r2SCAN meta-GGA gives Cs4KAu5 intermetallic in P4/mmm a computed minimum direct band gap of 1.481 eV. BEEF-vdW predicts that MgAg2SiS4 in I-4 has a computed minimum direct band gap of 2.091 eV. DFT-LDA predicts that CaC2 in I4/mmm has a computed minimum direct band gap of 2.139 eV. evGW@r2SCAN predicts that scandium lead tin oxide (Sc2PbSnO6) in R-3 has a computed minimum direct band gap of 5.352 eV.